First-principles data

r²SCAN predicts that ZnO, doped with 10^18 cm⁻³ N, grown at 1100 °C with anion share 0.3 has a Fermi level at 300 K of 1.13 eV, an acceptor level of 0.627 eV, a log10 of the compensating charge per cm³ of 17.62 and a supersaturation of 0.668 eV. r²SCAN gives GaN containing 10^17 Zn atoms/cm³, grown at 980 °C and anion richness 1 (0 = anion-poor, 1 = anion-rich) a Fermi level at 300 K of 0.225 eV. r²SCAN gives Ga2O3 containing 10^15 Mg atoms/cm³, grown at 800 °C and anion richness 1 (0 = anion-poor, 1 = anion-rich) a Fermi level at 300 K of 0.380 eV and an acceptor level of 0.385 eV. r²SCAN gives GaN doped to 10^16 cm⁻³ with magnesium and grown at 1300 °C in 10^0 bar of hydrogen with the anion chemical potential a fraction 1 of the way from the anion-poor to the anion-rich limit (remark: hydrogen from H2 or its compound with the anion, whichever gives it the lower chemical potential) a Fermi level at 300 K of 0.251 eV and an acceptor level of 0.218 eV.